r²SCAN gives Pt6Bi2P (C2/m) a mean interband ε2 from 800 to 2500 nm of 40. r²SCAN gives Zr2InGa2 (P4/mbm) a mean interband ε2 from 800 to 2500 nm of 28. r²SCAN predicts that Mo5As4 (I4/m) has a mean interband ε2 from 800 to 2500 nm of 28. r²SCAN gives HfCu8In3 (R3m) a mean interband ε2 from 800 to 2500 nm of 64.